DFT results

Nb₂MgAg₂O₄F₆ (space group P2₁/c, #14) by r²SCAN+rVV10 => net magnetic moment 0.00 μB/formula unit
Ir₉Si₅ (space group P3̄m1, #164) by r2SCAN => net magnetic moment 0.00 μB per formula unit
ThP₂ (space group Pnma, #62) by r2SCAN => total spin moment 0.00 μB/formula unit
Ga₅As₃Te₃ (space group Pc, #7) by r2SCAN => total magnetic moment 0.00 μB/formula unit
Al₁₇La₂ (space group R3̄m, #166) by r2SCAN => net magnetic moment 0.00 μB/formula unit
K₄AuN₆Cl (space group P3̄m1, #164) by r²SCAN+rVV10 => magnetic moment 0.00 μB/formula unit
La2MgHfO6 (space group P21/c) by r2SCAN => total magnetic moment per formula unit 0.00 μB
Cu₂Ag₂Co (space group I4/mmm, #139) by LDA (remark: another spin order may be lower) => magnetic moment 1.39 μB per formula unit
NaGeTaO₅ (space group C2/c, #15) by r2SCAN => magnetic moment 0.00 μB/formula unit
Gd2W3O12 (space group Ia-3d) by r2SCAN (remark: the magnetic order is undecided) => total magnetic moment 0.00 μB/formula unit
VMn₂Zr (space group P4/mmm, #123) by PBEsol (remark: another spin order may be lower) => total magnetic moment 0.53 μB per formula unit
Ga₆GeAs₄Se₅ (space group C2, #5) by r²SCAN+rVV10 => total spin moment per formula unit 0.00 μB
ScMnF₆ (space group P4/m, #83) by r²SCAN+U => total spin moment 0.00 μB per formula unit
VTiNa₆O₇ (space group Pc, #7) by r2SCAN (remark: another spin order may be lower) => net magnetic moment 1.01 μB per formula unit
Ba2UMnO6 (space group Fm-3m) by HSE06 => total spin moment 5.0 μB/formula unit
NdW2O7 (space group Cmcm) by r2SCAN (remark: 4f moments left out) => total spin moment 0.00 μB/formula unit
Mn2Co3Pt3 (space group P-4m2) by RPBE (remark: another spin order may be lower) => total magnetic moment 12.37 μB/formula unit
LiCs₂SbS₄ (space group I4̄2m, #121) by r²SCAN+rVV10 => net moment per formula unit 0.00 μB
MnFeTeO6 (space group P42nm) by r²SCAN+U => total magnetization 1.00 μB per formula unit
rhodium ditelluride (space group Pnnm, #58) by vdW-DF-cx => total magnetic moment per formula unit 0.00 μB
cadmium tellurite (space group Pbca, #61) by r2SCAN => total spin moment per formula unit 0.00 μB
Mn₂In₂N₃Cl₃ (space group P6̄m2, #187) by RPBE (remark: another spin order may be lower) => total magnetic moment per formula unit 6.89 μ_B
LuCCl (space group C2/m, #12) by r²SCAN+rVV10 => total magnetization 0.00 μB per formula unit
RuCu₈Ag₁₆P₇Se₃₂ (space group P1, #1) by r2SCAN (remark: the magnetic order is undecided) => magnetic moment 1.00 μB/formula unit
Th₄Ce₄La₃ (space group I4/mmm, #139) by r2SCAN => total magnetization 0.00 μB per formula unit
CaSrF₄ (space group I4₁/amd, #141) by r2SCAN => total spin moment per formula unit 0.00 μB
VBaO₂ (space group P4/mmm, #123) by r²SCAN+U => net magnetic moment 0.00 μB/formula unit
AlMoCo₂ (space group P4/mmm, #123) by r2SCAN => magnetic moment 0.00 μB per formula unit
RbCo2SbBr8 (space group R-3) by r²SCAN+U+rVV10 => total magnetic moment 0.00 μB/formula unit
Fe₁₅Pt (space group Pm3̄m, #221) by OFR2 => net magnetic moment 37.06 μB per formula unit
Cu3Se2 (space group P-421m) by r2SCAN => magnetic moment per formula unit 0.55 μB
Al₅NiFe₄ (space group P4/mmm, #123) by PBEsol (remark: another spin order may be lower) => net magnetic moment 2.25 μB/formula unit